Computed values

Task: estimate the r²SCAN+U result for tetragonal Ca2AgNi2V2O12As [I4_1/acd].
Answer: unit cell volume (Z = 8) 1902 Å³

Q: What does r2SCAN give for L10 PtCr [P4/mmm]?
A: The unit cell volume (Z = 1) is 28.58 Å³.

Task: estimate the PET-OMat-S+D3(BJ) (machine-learned potential) result for rhombohedral CdMgSSe [R3m].
Answer: unit cell volume (hexagonal axes) 305.4 Å³ and number of atoms in the cell 12

Q: What does r2SCAN give for tetragonal CeNbO4 (cerium orthoniobate) [I4_1/a]?
A: The unit cell volume (Z = 4) is 331.2 Å³.